{"formula": "triclinic C₇H₈O₂Te", "sg": "P1̄, no. 2", "case": "-1.5% uniaxial strain along [010]", "xc": "rVV10", "theoretical bandgap [eV]": 1.82}
{"formula": "rhombohedral Na₃WO₃F₃", "sg": "R3, no. 146", "xc": "DD-PBE0", "theoretical bandgap [eV]": 8.57}
{"formula": "cubic ZrRuFeSi", "sg": "F4̄3m, no. 216", "xc": "r²SCAN+rVV10", "theoretical bandgap [eV]": 0.63}